First-principles data

F-43m ZnTe(110) on Pbcn MgTe2O5(001) by r2SCAN+rVV10 => work of separation 0.216 J/m², shortest distance across 2.06 Å, interface dipole 0.787 eV
Al (110)/Fe3Al2Si3 (001) junction by r2SCAN+rVV10 (remark: this method failed a lab check: work of separation) => work of separation 3.04 J/m²
ferroelectric orthorhombic HfO2 (110)/BaMgF4 (010) junction by r2SCAN+rVV10 => work of separation 1.11 J/m², shortest distance across 2.16 Å, interface dipole 0.526 eV
Pbcm TlF(001) on Fm-3m PbF2(110) by r2SCAN+rVV10 => work of separation 0.33 J/m², shortest distance across 2.69 Å, interface dipole -0.20 eV
tetragonal GeO2 (100)/ScN (100) junction by r2SCAN+rVV10 => work of separation 0.667 J/m², shortest distance across 2.25 Å, interface dipole 2.39 eV
Sn (100)/B13C2 (0001) junction by r2SCAN+rVV10 => work of separation 1.64 J/m², shortest distance across 2.31 Å, contact potential -0.594 eV
Tl (0001)/Ca-terminated CaZrO3 (010) (orthorhombic perovskite type) stack by r2SCAN+rVV10 (remark: this method failed a lab check: a work of adhesion's change between two substrates) => work of separation 0.58 J/m², work of adhesion (at most twice the metal's surface energy) 0.58 J/m², contact angle 76 degrees
BaCu2S2 (100)/Bi2SiO5 (110) junction by r2SCAN+rVV10 => work of separation 1.23 J/m², shortest distance across 2.48 Å, interface dipole 0.362 eV
MgF2 (101)/triclinic HfZrO4 (110) [baddeleyite (110)] junction by r2SCAN+rVV10 => work of separation 1.27 J/m², shortest distance across 1.94 Å, interface dipole 0.96 eV
Co2MnSn (110)/Sc2Te3 (001) junction by r2SCAN+rVV10 (remark: this method failed a lab check: work of separation) => work of separation 1.81 J/m²
AlB2-type YSi2 (10-10)/Zr (0001) junction by r2SCAN+rVV10 => work of separation 3.47 J/m², shortest distance across 2.62 Å, contact potential 0.21 eV
Pb2O3 (100)/ZnSe (110) junction by r2SCAN+rVV10 => work of separation 0.686 J/m², shortest distance across 1.96 Å, interface dipole -1.37 eV
MgF2 (100)/ErNiSb (110) junction by r2SCAN+rVV10 => work of separation 0.633 J/m², shortest distance across 2.34 Å, interface dipole -0.222 eV
KPrS2 (10-14)/Ta2O5 (100) junction by r2SCAN+rVV10 => work of separation 0.73 J/m², shortest distance across 2.51 Å, interface dipole -1.19 eV
V (100)/PdSb2 (100) junction by r2SCAN+rVV10 => work of separation 2.86 J/m², shortest distance across 2.63 Å, contact potential -0.589 eV
Fm-3m SrF2(110) on Fm-3m Rb2TeCl6(110), fit 2 by r2SCAN+rVV10 => work of separation 0.208 J/m², shortest distance across 2.72 Å, interface dipole -0.868 eV
NdB3O6 (10-1)/CaZn2As2 (10-11) junction by r2SCAN+rVV10 => work of separation 0.509 J/m², shortest distance across 2.21 Å, interface dipole -0.469 eV
CuAu(101) on LaAlO3(10−10) (rhombohedral perovskite structure) by r2SCAN+rVV10 (remark: this method failed a lab check: a work of adhesion's change between two substrates) => work of separation 0.81 J/m², work of adhesion (at most twice the metal's surface energy) 0.81 J/m², contact angle 115 degrees
BeO (10-10)/Sr2Ge (001) junction by r2SCAN+rVV10 => work of separation 0.97 J/m², shortest distance across 2.41 Å, interface dipole 0.56 eV
HgIn (11-20)/WSi2 (001) junction by r2SCAN+rVV10 => work of separation 1.67 J/m², shortest distance across 2.58 Å, contact potential -0.620 eV
Os (10-10)/MoP (10-11) junction, lattice match 4 by r2SCAN+rVV10 => work of separation 5.68 J/m², shortest distance across 2.28 Å, contact potential 0.814 eV
FeAl3Si2 (100)/monoclinic ZrO2 (110) junction by r2SCAN+rVV10 (remark: this method failed a lab check: work of separation) => work of separation 1.56 J/m²
In (001)/K (100) junction, lattice match 2 by r2SCAN+rVV10 => work of separation 0.821 J/m², shortest distance across 3.49 Å, contact potential 1.88 eV
NdZn (110)/BaSiF6 (11-20) junction by r2SCAN+rVV10 (remark: this method failed a lab check: work of separation) => work of separation 0.49 J/m²